Calculations on EuAgMo2O8 (I-4) with r2SCAN yield a site moments (Ag) of -0.07 μB and a site moments (Eu) of 6.07 μB. With r2SCAN, we obtain for La4O2Se3 (C2/m) a nearest neighbours (La–O) of 2.39 Å and a nearest neighbours (La–Se) of 2.95 Å. Calculations on LiUS2 (R-3m) with r2SCAN yield a sizes of spin moments (with spin-orbit coupling, U) of 2.30 μB. With MACE-MPA-0 (machine-learned potential), we obtain for CsErTe2 (R-3m) (remark: not the ground state; without LO-TO splitting) a highest zone-center phonon of 129 cm⁻¹. Calculations on BiFe2SnO6 (P1) with r2SCAN+U yield an electron effective mass of 1.10 electron masses. With HSE06, we obtain for RuAl7 (Cmmm) (remark: doubtful: it includes the strain energy of another functional's geometry) a formation energy of -0.22 eV per atom. With r2SCAN+rVV10, we obtain for C16H12FNO2S (P-1) a field gradient Vzz (N) of -8.11 ×10²¹ V/m², a field gradient's asymmetry (N) of 0.10, a quadrupole coupling size (N) of 4.01 MHz, a highest NQR line (N) of 3.11 MHz, a field gradient Vzz (S) of 11.5 ×10²¹ V/m² and a field gradient's asymmetry (S) of 0.03. Calculations on C13H20N2O5 (C2/c) with HSE06 yield a calculated least direct gap of 4.43 eV and a calculated band gap with spin-orbit coupling of 4.41 eV. With r2SCAN, we obtain for Y8RhPd2 (C2/m) a calculated band gap of 0.00 eV. Calculations on TlDyTe2 (R-3m) (absolute temperature 300 K) with r2SCAN+rVV10 yield a frequency below which heat is carried in 100 nm grains (50%) of 32 cm-1 and a frequency below which heat is carried in 100 nm grains (90%) of 114 cm-1. Calculations on C4H16N2O8S2Zn (C2/m) with r2SCAN+rVV10 shifted to the HSE06 gap yield a refractive index at 589 nm (at 14° from c) of 1.54, a refractive index at 589 nm (along b) of 1.55 and a refractive index at 589 nm (at 43° from a) of 1.55. With r2SCAN+rVV10 with HSE06 band edges, we obtain for SnSe(100) (Pnma) contacted by delafossite PtCoO2(11-20) (remark: this method failed a lab check: a barrier's change between two metals on one substrate) an electron barrier of 0.36 eV and a hole barrier of 0.62 eV.